First-principles data

## tetragonal Sc₂BiSb (P4/mmm, tetragonal)
LAK results
remark: doubtful: it includes the strain energy of another functional's geometry
mixing energy relative to ScSb and ScBi in the Fm3̄m structure: 5.194 meV per atom